With r²SCAN+rVV10, we obtain for TiNbSe4 (Cm) a unit cell volume of 267.8 Å³ and a number of atoms in the cell of 12.

With DFT-HSE06, we obtain for Cd2OTe (I-42d) a unit cell volume (16 atoms) of 381.0 Å³.

With PBE+D3(BJ), we obtain for elemental selenium (Se) (Pm-3m) a unit cell volume of 21.78 Å³, a number of atoms in the cell of 1 and a volume per atom of 21.78 Å³.

With DFT-r2SCAN, we obtain for Ba2ZrTiO6 (Fm-3m) a unit cell volume of 554.2 Å³ and a number of atoms in the cell of 40.

With DFT-PBEsol, we obtain for SnGe2Si3N8 (Pm) a unit cell volume of 166.3 Å³ and a number of atoms in the cell of 14.

Calculations on Cd2SnGeO6 (R3) with DFT (LDA) yield a unit cell volume (hexagonal axes, 30 atoms) of 355.8 Å³.

With N12, we obtain for Rh3PtAl4 (Pmmm) a unit cell volume of 107.5 Å³ and a number of atoms in the cell of 8.

Calculations on Fe2SSe (C222) with PET-OMat-S (machine-learned potential) yield a unit cell volume of 143.0 Å³, a number of atoms in the cell of 8 and a volume per atom of 17.87 Å³.